Calculated properties

2H-AlN, O–Li defect pair (O(N)–Li(Al)); PBE0; (+/0) CTL above the VBM: 0.90 eV; (0/−) CTL above the VBM: 1.61 eV
La3Au3Bi4 [I-43d], Ba on Au's site; HSE06; (+/0) CTL above the VBM: 0.77 eV; (+/0) CTL below the CBM: 0.00 eV
HgGa4As4Se [R3m], Ga on Hg's site; HSE06; (+/0) CTL above the VBM: 0.98 eV; (+/0) CTL below the CBM: 0.00 eV
tetragonal AgCuHgSiS4 [#82], Si-site Al (Al(Si)); r2SCAN with HSE06 band edges; (0/−) CTL above the VBM: 0.09 eV; (0/−) CTL below the CBM: 1.37 eV
bixbyite In2O3 [Ia-3], Ga on In's site next to a vacancy of In; r²SCAN (remark: Ga_In–v_In(+2) can rearrange into a lower defect; the host may rearrange around Ga_In–v_In(+2); the host may rearrange around Ga_In–v_In(+1)); (2+/+) CTL above the VBM: -0.46 eV
rhombohedral Li7NbO6 [#146], Li-site Mg (Mg(Li)), crystallographic site 3a located at 0, 0, 0; HSE06 (remark: further charges may be stable; The perfect crystal gains by a distortion that a defect or a carrier set off in another calculation, so it is probably unstable at 0 K, and these numbers are for the undistorted form); (+/0) CTL above the VBM: 4.39 eV; (+/0) CTL below the CBM: 0.97 eV
trigonal BaSr2As2 [#164], vacant As site (Va(As)); HSE06 (remark: further charges may be stable); (3+/2+) CTL above the VBM: 0.01 eV; (3+/2+) CTL below the CBM: 2.01 eV; (2+/+) CTL above the VBM: 0.94 eV; (2+/+) CTL below the CBM: 1.09 eV
alpha-PbO [P4/nmm], Bi on Pb's site; r2SCAN+rVV10 with HSE06 band edges (remark: further charges may be stable); (+/0) CTL above the VBM: 1.87 eV; (+/0) CTL below the CBM: 0.02 eV